Calculated properties

At the hybrid DFT (HSE06) level, RbAgZrSeS<sub>2</sub> (No. 11) shows a theoretical least direct gap of 1.18 eV and a theoretical band gap with spin-orbit coupling of 1.08 eV.
At the r2SCAN+rVV10 level, FrLiZnPo<sub>2</sub> (No. 119) shows a theoretical least direct gap of 1.05 eV, a theoretical band gap with spin-orbit coupling of 0.32 eV and a theoretical least direct gap with spin-orbit coupling of 0.32 eV.
At the hybrid DFT (HSE06) level, strontium magnesium bismuth antimonide (Sr<sub>2</sub>MgBiSb) (No. 36) shows a theoretical least direct gap of 1.48 eV, a theoretical band gap with spin-orbit coupling of 0.88 eV and a theoretical least direct gap with spin-orbit coupling of 1.08 eV.
At the hybrid DFT (HSE06) level, C<sub>14</sub>H<sub>14</sub>Cl<sub>2</sub>CuN<sub>2</sub> (No. 2) shows a theoretical least direct gap of 2.42 eV.